Simulation summary

According to rVV10, a neutral O monovacancy (V_O) (site 3 of 4) in Ge1 N1 O2 in Pm, #6 (relative to the pure elements, supercell of 32 atoms) has a formation energy E_f of 3.32 eV.
According to HSE06, Y-site Si complexed with Y-site Zr (Si_Y–Zr_Y) in cubic Y2O3 in Ia-3, #206 has a (2-/-) double acceptor level above the valence band of 5.47 eV and a (2-/-) double acceptor level below the conduction band of 0.18 eV.
At the r2SCAN level, barium vanadium oxide (Ba2V2O7) in P-1, #2 shows a mean onsite force constant of the barium atoms of 100 N/m, a mean onsite force constant of the vanadium atoms of 723 N/m and a mean onsite force constant of the oxygen atoms of 226 N/m.
At the r2SCAN level, the Ca-Al compound Ca2Al in I4/mmm, #139 shows an Al 3p electron count per atom (filled states) of 3.0 and a centroid of the occupied Al 3p PDOS (E_F = 0) of -1.36 eV.
According to r2SCAN+rVV10, Ba6 Se1 Te5 in C2/m, #12 has an elastic constant C44 of 28.0 GPa, an elastic constant C55 of 28.1 GPa, an elastic constant C66 of 20.2 GPa, an elastic constant C15 of -11.1 GPa, an elastic constant C25 of 11.0 GPa and an elastic constant C35 of 0.0 GPa.
At the r2SCAN level, neptunium arsenide (NpAs2) in P4/nmm, #129 shows a N(E_F) with SOC of 0.54 per eV per atom.
According to PBEsol, ordered AlP0.8As0.2 in I-4m2, #119 has an ε_s of 10.7.
At the r2SCAN level, the Zn-In compound ZnIn4 in I4/mmm, #139 shows a worst-axis ρ_0λ of 8.63 ×10⁻¹⁶ Ω m².